r2SCAN gives Ca8Cu3In4N5 (space group Immm) a shear modulus G of 37.4 GPa, an elastic modulus of 94.2 GPa, a negative ratio of transverse to axial strain of 0.26, a mass density of 4.43 g/cm3, a K of 64.6 GPa and a Ranganathan–Ostoja-Starzewski anisotropy index of 0.24.
r2SCAN gives Y4O4Se3 (space group Amm2) a shear modulus G of 37.2 GPa, an elastic modulus of 98.8 GPa, a negative ratio of transverse to axial strain of 0.33, a mass density of 5.50 g/cm3, a K of 94.7 GPa and a Ranganathan–Ostoja-Starzewski anisotropy index of 5.0.
r2SCAN+rVV10 gives Ag3SbSe2S2 (space group C2) a shear modulus G of 12 GPa and an elastic modulus of 33 GPa.
r2SCAN predicts that GaSc7S5 (space group Cmcm) has a shear modulus G of 54.0 GPa, an elastic modulus of 137 GPa, a negative ratio of transverse to axial strain of 0.27, a mass density of 3.73 g/cm3, a K of 97.5 GPa and a Ranganathan–Ostoja-Starzewski anisotropy index of 0.42.
r2SCAN predicts that GaCuMgLa (space group F-43m) has a shear modulus G of 27.5 GPa, an elastic modulus of 71.9 GPa, a negative ratio of transverse to axial strain of 0.31, a mass density of 5.76 g/cm3, a K of 62.2 GPa and a Ranganathan–Ostoja-Starzewski anisotropy index of 0.01.
r2SCAN predicts that Sc2GeTe (space group R-3m) has a shear modulus G of 45.4 GPa, an elastic modulus of 113 GPa, a negative ratio of transverse to axial strain of 0.24, a mass density of 5.15 g/cm3, a K of 71.8 GPa and a Ranganathan–Ostoja-Starzewski anisotropy index of 0.46.
r2SCAN gives Cr2RuPt9 (space group P4/mmm) a shear modulus G of 88.7 GPa, an elastic modulus of 236 GPa, a negative ratio of transverse to axial strain of 0.33, a mass density of 18.2 g/cm3, a K of 234 GPa and a Ranganathan–Ostoja-Starzewski anisotropy index of 0.25.
r2SCAN gives Al5Pd4Mn (space group P4/mmm) a shear modulus G of 54.8 GPa, an elastic modulus of 146 GPa, a negative ratio of transverse to axial strain of 0.34, a mass density of 7.20 g/cm3, a K of 148 GPa and a Ranganathan–Ostoja-Starzewski anisotropy index of 3.0.
r2SCAN gives BiZnPt5 (space group P4/mmm) a shear modulus G of 58.5 GPa, an elastic modulus of 158 GPa, a negative ratio of transverse to axial strain of 0.35, a mass density of 17.1 g/cm3, a K of 179 GPa and a Ranganathan–Ostoja-Starzewski anisotropy index of 0.43.
r2SCAN gives Be2GeO4 (space group Pnma) a shear modulus G of 82 GPa and an elastic modulus of 201 GPa.
r2SCAN predicts that CuCoHf2Ge2 (space group P3m1) has a shear modulus G of 91 GPa and an elastic modulus of 227 GPa.
r2SCAN predicts that GaNd3O6 (space group Cmc21) has a shear modulus G of 56.2 GPa, an elastic modulus of 148 GPa, a negative ratio of transverse to axial strain of 0.32, a mass density of 6.65 g/cm3, a K of 136 GPa and a Ranganathan–Ostoja-Starzewski anisotropy index of 0.26.
r2SCAN predicts that Fe4Rh5Cu (space group P4/mmm) has a shear modulus G of 98.1 GPa, an elastic modulus of 255 GPa, a negative ratio of transverse to axial strain of 0.30, a mass density of 10 g/cm3, a K of 214 GPa and a Ranganathan–Ostoja-Starzewski anisotropy index of 0.49.
r2SCAN+rVV10 gives Re2Hg5O10 (space group P21/c) a shear modulus G of 13.5 GPa, an elastic modulus of 36.6 GPa, a negative ratio of transverse to axial strain of 0.36, a mass density of 8.77 g/cm3, a K of 37.8 GPa and a Ranganathan–Ostoja-Starzewski anisotropy index of 3.0.
r2SCAN gives Cu3Ba2O5 (space group Immm) a shear modulus G of 50.3 GPa, an elastic modulus of 131 GPa, a negative ratio of transverse to axial strain of 0.30, a mass density of 6.56 g/cm3, a K of 109 GPa and a Ranganathan–Ostoja-Starzewski anisotropy index of 0.61.
r2SCAN+rVV10 gives C5H5BrN2 (space group P21/c) a shear modulus G of 4.6 GPa, an elastic modulus of 12.3 GPa, a negative ratio of transverse to axial strain of 0.33, a mass density of 2.04 g/cm3, a K of 11.8 GPa and a Ranganathan–Ostoja-Starzewski anisotropy index of 4.0.
r2SCAN predicts that Co2Ni3Ir (space group Cmmm) has a shear modulus G of 94.5 GPa, an elastic modulus of 250 GPa, a negative ratio of transverse to axial strain of 0.32, a mass density of 11.8 g/cm3, a K of 232 GPa and a Ranganathan–Ostoja-Starzewski anisotropy index of 3.1.
r2SCAN predicts that Zn2IrNb (space group F-43m) has a shear modulus G of 34.4 GPa, an elastic modulus of 97.6 GPa, a negative ratio of transverse to axial strain of 0.42, a mass density of 11.7 g/cm3, a K of 197 GPa and a Ranganathan–Ostoja-Starzewski anisotropy index of 26.
Experiment gives KTh2(PO4)3 (monoclinic, Cc) a density of 5.451 g/cm³ (X-ray diffraction). r2SCAN predicts that KTh2(PO4)3 (potassium thorium phosphate) (space group C2/c) has a shear modulus G of 48.6 GPa, an elastic modulus of 124 GPa, a negative ratio of transverse to axial strain of 0.28, a mass density of 5.40 g/cm3, a K of 91.8 GPa and a Ranganathan–Ostoja-Starzewski anisotropy index of 0.30.
r2SCAN predicts that CoNi4Zn2Si8 (space group C2/m) has a shear modulus G of 55 GPa and an elastic modulus of 149 GPa.
As measured, Zr3Si2 (P4/mbm) has a density of 5.86 g/cm³ (D5_a tetragonal). r2SCAN gives Zr3Si2 (space group P4/mbm) a shear modulus G of 94.7 GPa, an elastic modulus of 231 GPa, a negative ratio of transverse to axial strain of 0.22, a mass density of 5.85 g/cm3, a K of 137 GPa and a Ranganathan–Ostoja-Starzewski anisotropy index of 0.26.
r2SCAN+rVV10 predicts that Hf3Nd2O8Cl2 (space group Pbcn) has a shear modulus G of 44 GPa and an elastic modulus of 111 GPa.
r2SCAN gives NASICON-type Ti2P3O12 a shear modulus G of 44.3 GPa, an elastic modulus of 115 GPa, a negative ratio of transverse to axial strain of 0.30, a mass density of 2.72 g/cm3, a K of 79.4 GPa and a Ranganathan–Ostoja-Starzewski anisotropy index of 1.6.
r2SCAN+U gives NiCaLiF6 (space group P-31c) a shear modulus G of 32.8 GPa, an elastic modulus of 85.2 GPa, a negative ratio of transverse to axial strain of 0.30, a mass density of 3.36 g/cm3, a K of 70.9 GPa and a Ranganathan–Ostoja-Starzewski anisotropy index of 1.2.